Within r²SCAN, the tetragonal Mn4Co5Ga(101) surface [P4/mmm, tetragonal] (outermost layer MnCo, subsurface MnCo and CoGa) is found to have an isotropic surface stress f (tensile positive) of 1.6 N/m.
the orthorhombic Ho2NiSn6(110) surface [Cmmm, orthorhombic] (outermost layer Sn, subsurface Ho) was studied in r²SCAN, where its isotropic surface stress f (tensile positive) equals 1.4 N/m.